[r2SCAN+U] CdInNpBr₆ (P3̄1c, No. 163): net magnetization = 0.44 μ_B/atom
[GGA-PBEsol] SrFeCr₂O₈ (P3̄m1, No. 164), uniaxial strain ε = +1% along [112̄0]: net magnetization = 0.33 μ_B/atom
[r2SCAN meta-GGA] PaVO₄ (Cmmm, No. 65): net magnetization = 0.33 μ_B/atom
[r2SCAN+U+rVV10] TiCl₃ (C2/c, No. 15): net magnetization = 0.00 μ_B/atom
[r2SCAN meta-GGA] KLiHg₂F₈ (P1̄, No. 2): net magnetization = 0.00 μ_B/atom
[r2SCAN meta-GGA] Nb5Cu (Cmmm): net magnetization = 0.00 μ_B/atom
[r2SCAN meta-GGA] Zr₃O₂ (R3̄c, No. 167): net magnetization = 0.00 μ_B/atom
[r2SCAN meta-GGA] Ba₃SrTi₆HO₁₃ (Cmmm, No. 65): net magnetization = 0.00 μ_B/atom
[r2SCAN meta-GGA] Gd₃Mg₃HgIn₂ (P6̄2m, No. 189): net magnetization = 0.00 μ_B/atom
[r2SCAN+rVV10] MnIn₄SnSe₈ (R3m, No. 160): net magnetization = 0.35 μ_B/atom
[r2SCAN+rVV10] CuCdGe₃As₅ (P1, No. 1): net magnetization = 0.00 μ_B/atom
[BEEF-vdW] FeGeOSe (Pca2₁, No. 29) (remark: not the ground state): net magnetization = 1.00 μ_B/atom
[r2SCAN meta-GGA] MoFe₈ (I4/mmm, No. 139), lattice parameters set to MoCr₈ values (remark: doubtful): net magnetization = 2.04 μ_B/atom
[r2SCAN meta-GGA] Ti₂AgC (R3̄m, No. 166): net magnetization = 0.00 μ_B/atom
[r2SCAN meta-GGA] CuMoO₄ (Cmcm, No. 63): net magnetization = 0.00 μ_B/atom
[GGA-PBEsol] antiperovskite Fe₃PdN: net magnetization = 1.59 μ_B/atom
[HSE06+D3] C15 NbCr2 (Fd-3m): net magnetization = 0.06 μ_B/atom
[r2SCAN meta-GGA] W2Ge (I4/mmm): net magnetization = 0.00 μ_B/atom
[r2SCAN+U] TaNbV₂O₆ (R3, No. 146): net magnetization = 0.00 μ_B/atom
[r2SCAN+rVV10] CeGdSi₂I₂ (P3m1, No. 156): net magnetization = 0.00 μ_B/atom
[r2SCAN meta-GGA] Cs₃Rb₂PuO₆ (C2/m, No. 12): net magnetization = 0.08 μ_B/atom
[HSE06+D3(BJ)] SnV2S5Te (P3m1), +1% biaxial strain in the (0001) plane: net magnetization = 0.22 μ_B/atom
[v2-sregTM] K2PuCl6 (C2/m): net magnetization = 0.45 μ_B/atom
[r2SCAN meta-GGA] NbCrMn₄ (F4̄3m, No. 216): net magnetization = 0.00 μ_B/atom